When Hf2ON2 (P1) is calculated with r2SCAN shifted to the HSE06 gap, the long-wavelength refractive index is 2.47, the high-frequency dielectric constant is 6.12, the refractive index at 589 nm is 2.57, the long-wavelength Δn is 0.016, the Δn at 589 nm is 0.018 and the V_d is 21.
When YAlIrO6 (P-31c) is calculated with r2SCAN shifted to the HSE06 gap, the long-wavelength refractive index is 2.48, the high-frequency dielectric constant is 6.14, the refractive index at 589 nm is 3.26, the long-wavelength Δn is 0.220, the Δn at 589 nm is 0.686 and the direct-transition absorption onset at α = 1 × 10⁴ cm⁻¹ is 2.05 eV.
We ran r2SCAN+rVV10 shifted to the HSE06 gap on C30H30N4O8 (P-1) and found that its long-wavelength refractive index is 1.82, its high-frequency dielectric constant is 3.30, its refractive index at 589 nm is 1.90, its long-wavelength Δn is 0.479, its Δn at 589 nm is 0.574 and its direct-transition absorption onset at α = 1 × 10⁴ cm⁻¹ is 2.50 eV.
When K2Pt(IO3)6 (R-3) is calculated with r2SCAN shifted to the HSE06 gap, the long-wavelength refractive index is 2.07, the high-frequency dielectric constant is 4.29, the refractive index at 589 nm is 2.14, the long-wavelength Δn is 0.049, the Δn at 589 nm is 0.047 and the V_d is 22.
When K2Ca2US6 (C2/m) is calculated with r2SCAN+rVV10 shifted to the HSE06 gap, the long-wavelength refractive index is 2.15, the high-frequency dielectric constant is 4.61, the refractive index at 589 nm is 2.30, the long-wavelength Δn is 0.120, the Δn at 589 nm is 0.176 and the direct-transition absorption onset at α = 1 × 10⁴ cm⁻¹ is 2.88 eV.
When BaAg2Pa2O7 (Immm) is calculated with r2SCAN shifted to the HSE06 gap, the long-wavelength refractive index is 2.08, the high-frequency dielectric constant is 4.32, the refractive index at 589 nm is 2.15, the long-wavelength Δn is 0.069, the Δn at 589 nm is 0.078 and the V_d is 20.
When Li8RhO6 (R-3) is calculated with r2SCAN shifted to the HSE06 gap, the long-wavelength refractive index is 2.11, the high-frequency dielectric constant is 4.43, the refractive index at 589 nm is 1.85, the long-wavelength Δn is 0.230, the Δn at 589 nm is 1.168 and the direct-transition absorption onset at α = 1 × 10⁴ cm⁻¹ is 1.79 eV.
When Cs3Sc(AsO4)2 (P-3m1) is calculated with r2SCAN shifted to the HSE06 gap, the long-wavelength refractive index is 1.74, the high-frequency dielectric constant is 3.02, the refractive index at 589 nm is 1.76, the long-wavelength Δn is 0.029, the Δn at 589 nm is 0.031 and the V_d is 51.
When LiSrBi (Pnma) is calculated with r2SCAN shifted to the HSE06 gap + SOC, the long-wavelength refractive index is 3.25, the high-frequency dielectric constant is 10.6, the refractive index at 589 nm is 3.82, the long-wavelength Δn is 0.060, the Δn at 589 nm is 0.298 and the direct-transition absorption onset at α = 1 × 10⁴ cm⁻¹ is 0.99 eV.
When NaAuI2 (R-3m) is calculated with r2SCAN+rVV10 shifted to the HSE06 gap, the long-wavelength refractive index is 1.92, the high-frequency dielectric constant is 3.67, the refractive index at 589 nm is 1.98, the long-wavelength Δn is 0.387, the Δn at 589 nm is 0.439 and the V_d is 21.
When CaPbGa4O8 (Imm2) is calculated with r2SCAN shifted to the HSE06 gap + SOC, the long-wavelength refractive index is 1.92, the high-frequency dielectric constant is 3.69, the refractive index at 589 nm is 1.97, the long-wavelength Δn is 0.021, the Δn at 589 nm is 0.032 and the V_d is 24.
When Cs2SrPbBr6 (P4/mmm) is calculated with r2SCAN shifted to the HSE06 gap + SOC, the long-wavelength refractive index is 1.90, the high-frequency dielectric constant is 3.61, the refractive index at 589 nm is 2.04, the long-wavelength Δn is 0.107, the Δn at 589 nm is 0.220 and the direct-transition absorption onset at α = 1 × 10⁴ cm⁻¹ is 1.89 eV.